Computed values

Hf₂Nb₂O₉ (#166) | DFT (PBE) | net magnetic moment μ: 0.0 μB/atom
PdPt₂In₂Sn (#65) | r2SCAN+rVV10 | net magnetic moment μ: 0.0 μB/atom
Sr2AgO2Cl (R-3m) | DFT (r2SCAN) | net magnetic moment μ: 0.0 μB/atom
TiRh6SiB3 (P-6m2) | DFT (r2SCAN) | net magnetic moment μ: 0.0 μB/atom
NaMo₂O₆ (#225) | DFT (r2SCAN) | net magnetic moment μ: 0.0 μB/atom
SrCaMn2O6 (C2221) | r2SCAN+U | net magnetic moment μ: 0.0 μB/atom
Ta₂Ni₃Ir₂Pt (#38) | DFT (r2SCAN) | net magnetic moment μ: 0.0 μB/atom
NaRhAs (#139) | DFT (r2SCAN) | net magnetic moment μ: 0.0 μB/atom
LiFe₂F₇ (#15) | PBE+U | net magnetic moment μ: 0.0 μB/atom
YBO₃ (#62) | r2SCAN+U | net magnetic moment μ: 0.0 μB/atom
VO (Pmmn) | r2SCANh | net magnetic moment μ: 0.0 μB/atom
Mg2PdGa (Fm-3m) | DFT (PBEsol) | net magnetic moment μ: 0.0 μB/atom
YRh2Ga2 (I4/mmm) | DFT (r2SCAN) | net magnetic moment μ: 0.0 μB/atom
shandite-type Ni₃In₂Se₂ | DFT (PBE) | net magnetic moment μ: 0.0 μB/atom
Ni₂Au₇Ga₃ (#47) | DFT (r2SCAN) | net magnetic moment μ: 0.0 μB/atom
Cs₂Zn₃GaSb₄ (#21) | r2SCAN+rVV10 | net magnetic moment μ: 0.0 μB/atom
IrTeI (#131) | r2SCAN+rVV10 | net magnetic moment μ: 0.0 μB/atom
CsAlF3 (Fm-3m) | DFT (r2SCAN) | net magnetic moment μ: 0.0 μB/atom
SbBr₄Cl (#63) | r2SCAN+D4 | net magnetic moment μ: 0.0 μB/atom
RaNi12B6 (Cmcm) | DFT (r2SCAN) | net magnetic moment μ: 0.0 μB/atom
Lu₃Ni₂B₂N₃ (#139) | DFT (r2SCAN) | net magnetic moment μ: 0.0 μB/atom
Cs3LaBr6 (P21/c) | DFT (r2SCAN) | net magnetic moment μ: 0.0 μB/atom
CsLaSnSe₄ (#4) | r2SCAN+rVV10 | net magnetic moment μ: 0.0 μB/atom
Ag₄GeO₄ (#137) | DFT (r2SCAN) | net magnetic moment μ: 0.0 μB/atom